titanium tantalum germanide TiTaGe [I4/mmm] | DFT (r2SCAN) | conventional cell volume (Z = 4) 204.2 Å³
CaBiUO2 [I4mm] | DFT (r2SCAN) | conventional cell volume (Z = 2) 206.8 Å³
TiAgCoAl [P4mm] | DFT (PBE) | conventional cell volume (Z = 1) 58.57 Å³ | volume per atom 14.64 Å³
CsYS2 [R-3m] | DFT-LDA | conventional cell volume (hexagonal axes, 12 atoms) 324.2 Å³
Pd-Al-Sn compound Pd2AlSn [P2_1/c] | hybrid DFT (HSE06) | conventional cell volume (16 atoms) 276.3 Å³
Ta-Mo-Rh compound Ta6MoRh [Cmmm] | PET-MAD-S 1.6 (machine-learned potential) | conventional cell volume 272.8 Å³ | number of formula units Z 2 | volume per atom 17.05 Å³
TlSe-type indium(II) telluride | PET-OMat-S (machine-learned potential) | conventional cell volume (16 atoms) 540.6 Å³
NaAsS2 [C2/c] | DFT (r2SCAN) | conventional cell volume (Z = 4) 359.2 Å³
Re2S3Se [P3m1] | rev-vdW-DF2 | conventional cell volume 108.9 Å³ | number of formula units Z 1
Mg3P2 (trimagnesium diphosphide) [P-3m1] | DFT (r2SCAN) | conventional cell volume (5 atoms) 96.69 Å³
calcium niobium oxide Ca5NbO6 [C2/m] | DFT (r2SCAN) | conventional cell volume (Z = 2) 315.1 Å³
NpP2S7 [Fddd] | r2SCAN+rVV10 | conventional cell volume 4086 Å³ | number of formula units Z 16 | volume per atom 25.54 Å³